Calculated properties

| Formula | Space group | System | Functional | Remark | Result |
|---|---|---|---|---|---|
| Ag2CuPSe4 | I-4 | (110) surface, ending in Se over AgP | r²SCAN | - | work function 5.6 eV |
| Cu2Ni2Fe5O12 | C2/m | - | r²SCAN | - | largest atomic moment 3.98 μB; magnetisation 1.60 T |
| triclinic Al2 Ga8 Mg1 | P-1 | - | r²SCAN | - | elastic constant (C11) 92.7 GPa; elastic constant (C12) 47.0 GPa; elastic constant (C13) 54.4 GPa; elastic constant (C22) 65.4 GPa; elastic constant (C23) 47.3 GPa; elastic constant (C33) 66.8 GPa |
| rhombohedral Na6 P4 Pb3 S16 | R3m | - | r²SCAN | - | hole Frohlich coupling 4.00; hole polaron binding 100 meV |
| Be2SnGeP4 | I-4 | (121) surface | r²SCAN | - | surface energy 1.1 J/m2 |
| rhombohedral Cu6 Ni1 Zn12 | R-3 | - | r²SCAN | - | unscreened plasma energy of free electrons 5.76 eV; least unscreened plasma energy over polarisations 5.70 eV; lowest plasmon 12.77 eV; plasmonic quality −ε1/ε2 at 633 nm 0.49; sunlight absorbed by an opaque piece 29 %; daylight through a 10 nm film 16 % |
| amorphous B2Ca2O5 on monolayer WSe2 | - | - | r²SCAN | a learned potential made the glass; this method failed its lab check | insulator density 2.372 g/cm³; insulator's optical permittivity 2.517 |
| trigonal Bi3 Cl7 Se1 | P3m1 | - | r2SCAN+rVV10 | - | energy above hull 40 meV/atom; cohesive energy 2.85 eV/atom; density 4.69 g/cm³; formation energy with spin-orbit coupling -0.973 eV/atom |
| cubic perovskite CsHgF3 | Pm-3m | -2.4% biaxial strain in the (111) plane | PBEsol+D3(BJ) | doubtful | hole mass (harmonic mean over directions) 0.761 m_e |
| hexagonal Pt2 Sc1 Zn3 | P6/mmm | - | r²SCAN | - | volume 16 Å³/atom |
| tetragonal Cu1 Pd6 Sc1 | P4/mmm | - | r²SCAN | - | elastic constant (C11) 202 GPa; elastic constant (C12) 148 GPa; elastic constant (C13) 148 GPa; elastic constant (C33) 208 GPa; elastic constant (C44) 81.3 GPa; elastic constant (C66) 77.8 GPa |
| cubic Ga1 Ni1 Pd1 Ti1 | F-43m | (110) facet, film thickness 6.4 Å | GGA-PBEsol | - | surface energy 1.7 J/m2 |